Computed values

HfCu2Se3 [P2_1/m, #11] was studied in r2SCAN+rVV10, where its shear modulus equals 18.6 GPa, its Young's modulus equals 47.0 GPa, its Poisson ratio equals 0.27, its density equals 7.00 g/cm³, its hydrostatic bulk modulus equals 25.9 GPa and its universal anisotropy index equals 4.5. Within r2SCAN+rVV10, Ta3Te4Se2 [C2/m] is found to have a nearest neighbours (Ta–Se) of 2.54 Å and a nearest neighbours (Ta–Te) of 2.67 Å. InYSe3 [R3m, #160] was studied in optB86b-vdW, where its barrier to sliding equals 2.95 meV/Å². Within HSE, the random-alloy phase of GaP1−xAsx (x = 0.891) [F-43m, #216] is found to have a gaps to the conduction edge at other points (L) of 1.80 eV. Within r²SCAN, Y8NSe4S3 [R-3m, #166] is found to have an electrons per atom (filled shells, Y 4d) of 1.9, a band centre from the Fermi level (filled shells, Y 4d) of -3.41 eV, an electrons per atom (filled shells, N 2p) of 4.1, a band centre from the Fermi level (filled shells, N 2p) of -4.14 eV, an electrons per atom (filled shells, Se 4p) of 4.7 and a band centre from the Fermi level (filled shells, Se 4p) of -4.74 eV. Within r²SCAN, BiLa5 [Cmmm, #65] is found to have a net spin moment (with spin-orbit coupling) of 0.62 μB per formula unit. the Mg/ZnO(000-1) contact was studied in r2SCAN with HSE06 band edges (remark: this method failed its lab check), where its electron barrier equals -0.32 eV and its hole barrier equals 2.82 eV. Within r²SCAN, a H_i-V_Hf pair in ferroelectric orthorhombic hafnium dioxide (remark: the host may rearrange around v_Hf–H_i(+2); a lower state of v_Hf–H_i(+2) may be missing; the host may rearrange around v_Hf–H_i(+1)) is found to have a transition level above valence band (+2/+1) of -0.05 eV. GaNi2Cu2Zr [Imm2, #44] was studied in PET-OMat-S (machine-learned potential) (remark: doubtful: the cell and its end members may not have kept one structure), where its energy of mixing from ZrNi4Ga and ZrCu4Ga in the F-43m structure equals -30.18 meV/atom. Within GGA-PBEsol, a nanosheet of CoFePI (ε_biax = +3% in plane) (remark: doubtful) is found to have an energy relative to the unstrained cell of 16.92 meV/atom and a mean in-plane stress, positive in tension of 2.581 N/m. amorphous Zr75Sr19La6 oxide was studied in r²SCAN (remark: a learned potential made the glass), where its static dielectric constant equals 19.937. Within r²SCAN, CuRu2Y4 [R-3m, #166] is found to have an interband ε2 (0.5 eV) of 53, an interband ε2 (0.75 eV) of 47, an interband ε2 (1 eV) of 39, an interband ε2 (1.25 eV) of 28, an interband ε2 (1.5 eV) of 27 and an interband ε2 (2 eV) of 20. Np2CoKS4 [Cmcm, #63] was studied in r²SCAN, where its field gradient Vzz (K) equals -0.66 ×10²¹ V/m², its field gradient's asymmetry (K) equals 0.59, its quadrupole coupling size (K) equals 0.958 MHz, its highest NQR line (K) equals 0.506 MHz, its field gradient Vzz (Co) equals 3.70 ×10²¹ V/m² and its field gradient's asymmetry (Co) equals 0.03. Al4Ag3MgBa2 [P-4m2, #115] was studied in r²SCAN, where its interband ε2 (0.5 eV) equals 59, its interband ε2 (0.75 eV) equals 40, its interband ε2 (1 eV) equals 29, its interband ε2 (1.25 eV) equals 25, its interband ε2 (1.5 eV) equals 21 and its interband ε2 (2 eV) equals 12. Within r²SCAN, AgTi8O12(SO4)7 [P1] is found to have a bulk modulus of 54 GPa. Within r²SCAN, Au4Cu2La3 [C2/m, #12] is found to have a volume of 23.2 Å³ per atom.